At the DFT (r2SCAN) level, Ga1 Hf2 Pd1 (P4/mmm) shows a nearest neighbours (Hf–Pd) of 2.88 Å and a nearest neighbours (Hf–Ga) of 2.90 Å.
According to DFT (r2SCAN), Hf1 N6 Ti5 (C2/m) has a nearest neighbours (Ti–N) of 2.09 Å and a nearest neighbours (Hf–N) of 2.18 Å.
At the DFT (r2SCAN) level, Ba2Ag3AuZn4 (P-4m2) shows a nearest neighbours (Ag–Zn) of 2.66 Å, a nearest neighbours (Au–Zn) of 2.66 Å and a nearest neighbours (Ba–Ag) of 3.45 Å.
At the r2SCAN+rVV10 level, Ag1 Np1 Pb2 S5 (Cmc21) shows a nearest neighbours (Ag–S) of 2.46 Å, a nearest neighbours (Np–S) of 2.55 Å and a nearest neighbours (Pb–S) of 2.78 Å.
According to DFT (r2SCAN), Ca1 Cu1 O8 Pu2 (Cmmm) has a nearest neighbours (Pu–O) of 1.89 Å, a nearest neighbours (Cu–O) of 2.00 Å and a nearest neighbours (Ca–O) of 2.18 Å.
According to DFT (r2SCAN), Pd2 Pt8 Ta1 (C2/m) has a nearest neighbours (Ta–Pt) of 2.71 Å, a nearest neighbours (Pt–Pt) of 2.74 Å and a nearest neighbours (Pd–Pt) of 2.77 Å.
According to r2SCAN+U, As2 Co2 O7 (P1) has a nearest neighbours (As–O) of 1.67 Å and a nearest neighbours (Co–O) of 2.04 Å.
According to DFT (r2SCAN), Mg1 Sr2 Y1 (P4mm) has a nearest neighbours (Y–Mg) of 3.28 Å, a nearest neighbours (Sr–Mg) of 3.64 Å and a nearest neighbours (Sr–Y) of 3.90 Å.
According to DFT (r2SCAN), Ca4 Rh1 Sb1 (C2/c) has a nearest neighbours (Ca–Rh) of 2.88 Å and a nearest neighbours (Ca–Sb) of 3.26 Å.
According to DFT (r2SCAN), Ca2 F1 N2 (C2/c) has a nearest neighbours (N–N) of 1.33 Å, a nearest neighbours (Ca–N) of 2.26 Å and a nearest neighbours (Ca–F) of 2.37 Å.
At the DFT (r2SCAN) level, K6 Na1 O1 Rb1 (P1) shows a nearest neighbours (K–O) of 2.62 Å, a nearest neighbours (Rb–K) of 4.37 Å and a nearest neighbours (K–Na) of 4.44 Å.
According to DFT (r2SCAN), NpCo2B6 (Immm) has a nearest neighbours (B–B) of 1.70 Å, a nearest neighbours (Co–B) of 2.02 Å and a nearest neighbours (Np–B) of 2.69 Å.
At the DFT (r2SCAN) level, Fe4Rh3Pt2 (C2/m) shows a nearest neighbours (Fe–Rh) of 2.52 Å, a nearest neighbours (Fe–Fe) of 2.53 Å and a nearest neighbours (Fe–Pt) of 2.60 Å.
According to r2SCAN+U, Cu2 F8 Tl1 Y1 (I422) has a nearest neighbours (Cu–F) of 1.89 Å, a nearest neighbours (Y–F) of 2.28 Å and a nearest neighbours (Tl–F) of 2.76 Å.
According to DFT (r2SCAN), C4 Mn16 Si1 (C2/m) has a nearest neighbours (Mn–C) of 1.94 Å, a nearest neighbours (Mn–Mn) of 2.42 Å and a nearest neighbours (Mn–Si) of 2.50 Å.
At the r2SCAN+rVV10 level, Ag1 K2 P1 Se4 (Fddd) shows a nearest neighbours (P–Se) of 2.22 Å, a nearest neighbours (Ag–Se) of 2.70 Å and a nearest neighbours (K–Se) of 3.31 Å.
According to DFT (r2SCAN), Ca1 O4 Sn2 (Imma) has a nearest neighbours (Sn–O) of 2.08 Å and a nearest neighbours (Ca–O) of 2.32 Å.
According to DFT (r2SCAN), CuV2S4 (Fd-3m) has a nearest neighbours (Cu–S) of 2.23 Å and a nearest neighbours (V–S) of 2.41 Å.
At the DFT (r2SCAN) level, Au3 Ca3 Ge1 (C2/m) shows a nearest neighbours (Au–Ge) of 2.55 Å, a nearest neighbours (Au–Au) of 2.82 Å and a nearest neighbours (Ca–Au) of 3.03 Å.
At the DFT (r2SCAN) level, Ag1 Ba1 Ga1 (P213) shows a nearest neighbours (Ag–Ga) of 2.54 Å and a nearest neighbours (Ba–Ag) of 3.39 Å.
At the r2SCAN+U+rVV10 level, B1 C5 Cl2 Mn1 O5 (Fdd2) shows a nearest neighbours (C–O) of 1.14 Å, a nearest neighbours (B–Cl) of 1.78 Å and a nearest neighbours (Mn–C) of 1.84 Å.
At the DFT (r2SCAN) level, Mn12 Th1 (I-4m2) shows a nearest neighbours (Mn–Mn) of 2.52 Å and a nearest neighbours (Th–Mn) of 3.18 Å.
According to DFT (r2SCAN), Mg3 Ni1 Y10 (P63/mmc) has a nearest neighbours (Y–Ni) of 2.76 Å and a nearest neighbours (Y–Mg) of 3.12 Å.
At the r2SCAN+U+rVV10 level, Ag1 Ca1 Cl5 Co1 (C2/c) shows a nearest neighbours (Co–Cl) of 2.26 Å, a nearest neighbours (Ag–Cl) of 2.57 Å and a nearest neighbours (Ca–Cl) of 2.68 Å.